First-principles data

Ba3TiAs3 [Cmce] / r²SCAN+rVV10 / formation energy relative to the convex hull: 35 meV/atom / cohesive energy E_c: 4.26 eV/atom / density of states at the Fermi level: 0.37 per eV per atom / γ_band: 6.09 mJ/(mol K²) / mass per unit volume: 4.96 g/cc
ScCo2Ga [No. 123] / DFT (r2SCAN) / formation energy relative to the convex hull: 104 meV/atom / cohesive energy E_c: 4.36 eV/atom / density of states at the Fermi level: 0.05 per eV per atom / γ_band: 0.48 mJ/(mol K²) / mass per unit volume: 7.18 g/cc
Pt3Sb2 [No. 72] / DFT (r2SCAN) / formation energy relative to the convex hull: 8 meV/atom / cohesive energy E_c: 4.81 eV/atom / density of states at the Fermi level: 0.25 per eV per atom / γ_band: 2.95 mJ/(mol K²) / mass per unit volume: 14.25 g/cc / formation enthalpy with spin-orbit coupling: -0.330 eV/atom
ordered Mg0.25Cd0.75Te [No. 215] / r²SCAN+rVV10 / V(300 K): 34.44 A^3/atom / mass density at 300 K: 5.25 g/cc / static bulk modulus B_0: 42 GPa / modulus of hydrostatic compression at a temperature of 0 K: 41 GPa / modulus of hydrostatic compression at a temperature of 300 K: 41 GPa / heat capacity at constant pressure (T = 300 K): 48.4 J/(mol K)
Pt2Ni [No. 139] / PBEsol+DMFT / Sommerfeld constant: 17.667 mJ/(mol K²)
MnScInS4 [No. 74] / DFT (r2SCAN) / vibrational entropy S_vib at T = 50 K: 21.0 J/(mol K) / vibrational entropy S_vib at T = 100 K: 67.2 J/(mol K) / vibrational entropy S_vib at T = 200 K: 151.9 J/(mol K) / vibrational entropy S_vib at T = 298 K: 212.8 J/(mol K) / vibrational entropy S_vib at T = 600 K: 329.0 J/(mol K) / vibrational entropy S_vib at T = 1000 K: 417.2 J/(mol K)
Ni7Sn [Fm-3m] / PBEsol+DMFT / Sommerfeld constant: 79.928 mJ/(mol K²)
cubic AlSb / a learned potential, quasi-harmonic to first order, at constant pressure, without any electrons' part, on a structure that the potential relaxed and DFT didn't / constant-pressure heat capacity at 300 K from a machine-learning potential: 45.4 J/(mol K) [measured: heat capacity 46.4 J/(mol K) (298 K)]